Calculated properties

CaScSb2 [I4/mmm]; r2SCAN+rVV10; unit cell volume 447.5 Å³; number of atoms in the cell 16